DFT results

[r2SCAN meta-GGA] La15Y4In (space group P4/mmm): net moment = 0.00 μB per atom
[r2SCAN meta-GGA] ZrGe2N4 (space group R-3m): net moment = 0.00 μB per atom